Simulation summary

tetragonal BAsO$_{4}$ (100)/rhombohedral CaCN$_{2}$ (01-12) heterostructure by r²SCAN+rVV10 with HSE06 band edges -> valence band lineup (film measured from the substrate) -4.12 eV, conduction band lineup (film measured from the substrate) -2.23 eV
NaInSnCl4 (P21/m) by r²SCAN+rVV10 -> Sn–Cl nearest-neighbor distance 2.49 Å, Na–Cl nearest-neighbor distance 2.59 Å, In–Cl nearest-neighbor distance 2.71 Å
Mg2GeSe4 (Pnma) by r2SCAN -> highest longitudinal-optic (LO) polar mode frequency 320 1/cm
Rb$_{2}$SmTbO$_{4}$ (P2/m) by r2SCAN -> hole eff. mass (5° from a) 2.0 m_0, hole eff. mass (b direction) 2.1 m_0, effective hole mass along a direction tilted 5° from the normal to the a–b plane 3.9 m_0
Ta4C3SCl (P3m1) by r2SCAN -> formation energy per atom -0.86 eV atom⁻¹
BaAg$_{2}$SnGe (I4mm) by r2SCAN -> bulk modulus B 59 GPa
Na16Pt7ZrH16F64 (C2/m) by r2SCAN -> calculated bandgap energy 3.06 eV
TiIr (Cmmm), +1.5% (001) biaxial strain by r2SCAN -> calculated bandgap energy 0.00 eV; vs measured: unstrained TiIr (phase not stated): band gap = 0 eV (a metal, no gap)
BaZnTiSe$_{4}$ (P4/nbm) by r²SCAN+rVV10 -> E(VB) − E(VB−1) 0.00 eV
YPd$_{2}$O$_{4}$ (I4$_{1}$/a) by r2SCAN -> formation energy per atom -1.81 eV atom⁻¹
θ-Al$_{2}$O$_{3}$(2 0 -1), Al termination above O, from the bulk band edges by HSE06 -> E$_{vac}$ − E$_{VBM}$ 9.12 eV
Y4Ni3Ga (Pmm2) by r2SCAN (remark: metallic, and in good metals electrons carry most of the heat) -> ratio of bulk modulus to shear modulus 2.97, speed of sound (longitudinal) 4.30 km/s, transverse wave speed c$_{T}$ 2.07 km/s, average elastic wave velocity v$_{m}$ 2.33 km/s, θ$_{D}$ 252 K, minimum lattice contribution to the thermal conductivity 0.62 W/m-K
Ba$_{2}$CdAsBi(1 0 0) (Cmc2$_{1}$), 9.4-Å-thick slab by r2SCAN -> surface energy σ 0.64 J/m2
CaLa2Ir (R3m), at 6 GPa by optB88-vdW -> lowest ω$_{opt}$(Γ) (< 0 if imaginary) 78.64 1/cm
Al$_{6}$PAs$_{5}$ (P-4m2) by r²SCAN+D3(BJ)-ATM -> formation energy per atom -0.63 eV atom⁻¹
C14H14N2O5 (P-1) by r²SCAN+rVV10 -> hull distance 197 meV/atom, cohesion energy 5.03 eV atom⁻¹, ρ$_{calc}$ 1.54 g/cm³
Sc$_{4}$N$_{2}$S$_{3}$ (C2/m) by r2SCAN -> bulk modulus B 100 GPa
RhPdAuBi (F-43m) by r2SCAN -> ħω_p 4.80 eV, rms band velocity at the Fermi level 4.49 ×10⁵ m/s, bulk resistivity × electron mean free path 10.4 ×10⁻¹⁶ Ω m²
TcTeS (F-43m) by r2SCAN -> per-atom electron population of the occupied Tc(4d) states 5.9, centroid of the occupied Tc 4d PDOS (E$_{F}$ = 0) -3.80 eV, per-atom electron population of the occupied Te(5s) states 1.9, centroid of the occupied Te 5s PDOS (E$_{F}$ = 0) -11.93 eV, per-atom electron population of the occupied Te(5p) states 4.1, centroid of the occupied Te 5p PDOS (E$_{F}$ = 0) -3.52 eV
Ca$_{3}$Ag$_{7}$Ge$_{4}$ (C2/m) by r2SCAN -> mean Bader atomic volume of calcium 14.2 Å^3, mean Bader atomic volume of silver 21.5 Å^3, mean Bader atomic volume of germanium 22.7 Å^3
Ca$_{4}$In$_{2}$N (I4$_{1}$/amd) by r2SCAN -> formation energy per atom -0.80 eV atom⁻¹
ErPt (Pnma) by r2SCAN -> atomic volume 21.2 Å³/atom
CrCo$_{2}$Ir$_{2}$ZnGa$_{2}$ (P4mm) by optB88-vdW -> density of states N(E) averaged over approximately E$_{F}$ ± 0.2 eV 0.557 states/eV per atom, spin polarization near E$_{F}$ 49.84 %, largest local magnetic moment (spin contribution) 2.164 μ_B
CaHgSn (P6$_{3}$mc) by r2SCAN -> Ca 3d partial density of states at the Fermi level per eV per Ca atom 0.10, Hg 5d partial density of states at the Fermi level per eV per Hg atom 0.010, Sn 5s partial density of states at the Fermi level per eV per Sn atom 0.016, Sn 5p partial density of states at the Fermi level per eV per Sn atom 0.099
Rb3LaY2S6 (C2/m) by r²SCAN+rVV10 -> hull distance 7 meV/atom, cohesion energy 5.00 eV atom⁻¹, ρ$_{calc}$ 3.77 g/cm³
Ti$_{2}$NbFe (P4/mmm) by r2SCAN -> formation energy per atom -0.07 eV atom⁻¹
K2PbO3 (Cmc21), Bi substituting for Pb, 1 in 6 by HSE06 -> ΔE$_{sub}$ 0.09 eV
Be$_{2}$SnPbP$_{4}$ (I-4) by optPBE-vdW (remark: doubtful: the gap is so narrow that the bands may be inverted) -> conduction-band effective mass 0.32 m_0
YMn4Si2 (Cmmm) by r2SCAN -> DOS at the Fermi level 0.33 per eV per atom
Sr$_{2}$Ru$_{3}$O$_{8}$ (C2/m), Mössbauer signal from 99Ru nuclei by r2SCAN -> ⟨δ⟩ relative to Ru metal -0.26 mm/s
CsKAuBi (Ama2) by AM05 -> formation energy per atom -0.37 eV atom⁻¹
HfGa$_{2}$Al (P4/mmm) by r2SCAN -> Ga–Al nearest-neighbor distance 2.86 Å, Hf–Ga nearest-neighbor distance 2.86 Å